AM05 gives AsAu₄In₂Sb (I4/mmm) a volume of 21.7 Å³/atom. r2SCAN+rVV10 gives amorphous 83SnO₂·17Al₂O₃ (remark: a learned potential made the glass; this method failed its lab check; its conductivities tend to be low) a Allen-Feldman thermal conductivity at 300 K of 0.828 W/(m K) and a thermal diffusivity at 300 K of 0.335 mm²/s. r2SCAN predicts that the (121) surface of Co4Ni (I4/m) (ending in Co4Ni over Co4Ni) has an outer atoms move out from slab middle (Co) of -0.06 Å and an outer atoms move out from slab middle (Ni) of -0.01 Å. r2SCAN predicts that Cu₂KSe₂ (I4/mmm) has a wavelength (dip in reflectance) of 460 nm and a reflectance (dip in reflectance) of 9 %. a fit to the RPA's screening (on r2SCAN's bands) predicts that AsRb₃S₂SeTe (P2₁/c) has an inverse range of the screening of 1.11 Å⁻¹. HSE06 gives interstitial H neighboring a N-site vacancy in beta-N₄Si₃ a binding energy (positive if they attract) (Fermi level at the valence band's top) of -0.93 eV and a binding energy (positive if they attract) (Fermi level at the conduction band's bottom) of 0.14 eV. WC predicts that Cu₂Se₂Sr (P3̄m1) has a calculated smallest direct gap of 0.447 eV. DD-r2SCANH gives a neutral Ga-on-In antisite defect (site 5 of 5) in As₃GaIn₅P₃ (Pm) (24 atoms per supercell) a calculated widest gap near the Fermi level of 0.723 eV and a calculated gap between filled and empty levels of 0.723 eV. PBEsol gives GaMgP (P4/nmm) a formation energy of -0.33 eV/atom. HSE06 gives substitutional F on the Te site in Sc₂Te₃ (Fddd) (16e Wyckoff site, (x, y, z) = (0.38, 0.12, 0.12)) a transition level above valence band (+1/0) of 0.61 eV and a transition level below conduction band (+1/0) of 0.00 eV. r2SCAN with spin–orbit coupling gives Sr2NF (Fd-3m) a valence spin splitting of 0.00 meV, a valence spin splitting coefficient α of 0.00 eV Å, a conduction spin splitting of 0.00 meV and a conduction spin splitting coefficient α of 0.00 eV Å. PBEsol+DMFT gives a (001) slab of ErGeTi (~8 Å thick) a largest lasting moment of a d shell in the paramagnet of 0.364 μB, a largest instantaneous moment of a d shell of 1.657 μB and a mass enhancement of the quasiparticles of 1.343.